DFT results

BeIr2Ru (No. 123)
functional: time-dependent r2SCAN
energy loss at the strongest EEL peak by time-dependent density functional theory: 30.5 eV

LiSScSe (No. 187), superlattice period 1 + 1
functional: LDA
calculated VBM–CBM gap: 0.72 eV